First-principles data

Au3Ge4La2Ti (P-4m2) | r2SCAN+SOC | orbital moments (spins along [110], La): -0.002 μB
BaMnO4 (P212121) | r2SCAN+SOC | orbital moments (spins along b, Mn): -0.008 μB | orbital moments (spins along a, Mn): -0.012 μB